## C12H10CoN4O6V2 (P-1)
r²SCAN+rVV10 results
bulk over shear modulus: 1.98
longitudinal sound speed: 4.50 km/s
transverse sound speed: 2.47 km/s
mean sound speed: 2.75 km/s
Debye temperature: 378 K
minimum lattice thermal conductivity: 1.1 W/(m K)

## Hf3Ni2Si3 (Cmcm)
r²SCAN results
absorption of a small sphere in water (400 to 700 nm): 14 μm²/μm³
absorption of a small sphere in water (700 to 1350 nm): 5.4 μm²/μm³

## AsMnO5Zn (Pnma)
r²SCAN+U results
magnetisation: 0.46 T

## BiCu2LaO2S2 (Cmm2)
M05 results
calculated smallest direct gap: 3.119 eV
median energy of the optical transitions: 7.540 eV

## Cl8Ga2Mn (Pc)
r²SCAN+U+rVV10 results
mean electron mass: 1.40 m_e

## AuIrNb6 (Pm-3)
r²SCAN results
shear modulus: 91.8 GPa
Young's modulus: 241 GPa
Poisson ratio: 0.31
density: 11.3 g/cm³
hydrostatic bulk modulus: 214 GPa
universal anisotropy index: 0.64

## AsBeLiO4 (R3)
r²SCAN results
density: 3.46 g/cm³
energy above competing phases: -40 meV/atom
cohesive energy: 4.93 eV/atom

## N6Ti4Y (Cmcm)
r²SCAN results
remark: metallic, and in good metals electrons carry most of the heat
bulk over shear modulus: 1.50
longitudinal sound speed: 9.27 km/s
transverse sound speed: 5.51 km/s
mean sound speed: 6.10 km/s
Debye temperature: 830 K
minimum lattice thermal conductivity: 2.4 W/(m K)

## CsMg2Rb3Sn2 (Pm)
r²SCAN shifted to the HSE06 gap results
calculated onset above band gap: 0.39 eV
onset of direct absorption at 10 per μm: 1.49 eV
direct absorption at 589 nm: 56 per μm
efficiency of an ideal solar cell 0.5 μm thick by direct absorption: 11.2 %

## YScO3 (P63cm), gap: HSE06, wavelength: 589, thickness: 500
r²SCAN with independent particles and HSE06's gap, where absorption reaches 1 per μm results
remark: 0.81 eV above the gap
photon energy at which absorption reaches 1 per μm: 5.69 eV

## LaMg9Ni3 (C2/m)
r²SCAN results
nearest neighbours (Mg–Ni): 2.70 Å
nearest neighbours (La–Mg): 3.32 Å

## C2Gd2Ir3Rh3 (R-3m), (2,2) superlattice
GGA-PBEsol results
energy of formation: -0.36 eV/atom

## C12H15ClN4O8 (P-1)
r²SCAN+rVV10 results
volume: 8.9 Å³/atom

## R-3m RbHoSe2(0001) on P42/nmc HfO2(001), fit 2
r²SCAN+rVV10 results
work of separation: 0.249 J/m²
shortest distance across: 3.12 Å
interface dipole: -1.85 eV

## AlPSe3 (C2/m)
r²SCAN+D3(BJ) results
lowest optical phonon at the zone centre (negative if imaginary): 41.76 cm⁻¹

## Pnma Ca2GeO4(100) on P63mc BeO(10-10)
r²SCAN+rVV10 with HSE06 band edges results
valence offset (film less substrate): 1.16 eV
conduction offset (film less substrate): -2.98 eV

## C3V4Zn (P6_3/mmc)
r²SCAN results
colour CIELAB (L*): 80
colour CIELAB (a*): -1
colour CIELAB (b*): 8
colour CIELAB (C*): 8

## A15 GaNb3
r²SCAN results
density of states within about 0.2 eV of the Fermi level: 1.437 states/eV per atom

## AlHfLiPd (F-43m)
r²SCAN results
density: 8.526 g/cm³
mean distance to the nearest neighbour: 2.722 Å
lattice constant a: 6.286 Å
mean distance from the Hf site to its 8 nearest neighbours: 2.722 Å

## bixbyite O3Y2, diffusion of interstitial S, 2+ charge state
RPA+ on HSE06's orbitals results
remark: this method missed its lab check
migration barrier (in all three dimensions): 1.29 eV

## P2S6Zn2 (C2/m), vacant P site
r²SCAN+rVV10 with HSE06 band edges results
zero phonon line (hole capture at charge -3): 1.67 eV
relaxation energy (hole capture at charge -3): 0.23 eV
mean phonon energy (hole capture at charge -3): 35 meV
lower bound on the Huang Rhys factor (hole capture at charge -3): 6.5
classical barrier to nonradiative capture (hole capture at charge -3): 2.25 eV
emission peak if radiative (hole capture at charge -3): 1.44 eV

## tetragonal scheelite BiO4V, Bi self-interstitial
r²SCAN with HSE06 band edges results
transition level above valence band (+3/+2): 2.56 eV
transition level below conduction band (+3/+2): 0.72 eV

## BiFS2Sr (P4/nmm), vacant Bi site, at the defect's most favorable μ limit
r²SCAN+rVV10 with HSE06 band edges results
remark: By its imaginary polar vibration the perfect crystal would distort at 0 K, and these numbers are for the undistorted form
formation energy with Fermi level at valence band top (charge -3): 4.18 eV

## Cs2KSb2Tl (Ibam)
r²SCAN+rVV10 results
nearest neighbours (Tl–Sb): 3.00 Å
nearest neighbours (K–Sb): 3.47 Å
nearest neighbours (Cs–Sb): 3.79 Å

## Co2LaSi (Cmcm)
r²SCAN results
mean field temperature: 1180 K
Curie Weiss temperature: 765 K
magnon bandwidth: 1240 meV

## C14H14S2 (P2_1)
r²SCAN+rVV10 results
bulk modulus: 10 GPa

## Cu2S2Se2SiZn(001) (C2), top layer half a plane of Zn, then Se
r²SCAN results
tensile surface stress averaged over directions: -0.1 N/m

## IrSiV2 (Immm)
r²SCAN results
states at the Fermi level: 0.54 per eV per atom

## Ca2MgBiSb (Cmc21), at 300 K
r²SCAN+rVV10 results
lattice thermal conductivity (a): 1.6 W/(m K)
lattice thermal conductivity (b): 0.99 W/(m K)
lattice thermal conductivity (c): 0.88 W/(m K)

## Ag2BaGeS2Se2 (C2)
r²SCAN+rVV10 shifted to the HSE06 gap results
calculated onset above band gap: 1.27 eV
onset of direct absorption at 10 per μm: 2.98 eV
direct absorption at 589 nm: 0.063 per μm
efficiency of an ideal solar cell 0.5 μm thick by direct absorption: 5.7 %

## C-type Lu2O7Si2
r²SCAN results
share of the positive part of the expansion at 300 K that modes with a negative Grüneisen parameter cancel, by r2SCAN: 33 %
lowest thermal expansion in any direction at 300 K by r2SCAN: 0.2 10⁻⁶/K
highest thermal expansion in any direction at 300 K by r2SCAN: 3.0 10⁻⁶/K

## Ba8Al10O5(BO3)12 (P-1), Al on B's site, site 2i at 0.4 0.72 0.65, in the growth that favours it most
r²SCAN with HSE06 band edges results
formation energy with Fermi level at valence band top (charge 0): 0.91 eV
formation energy with Fermi level at valence band top (charge -1): 6.78 eV
formation energy with Fermi level at valence band top (charge -2): 12.49 eV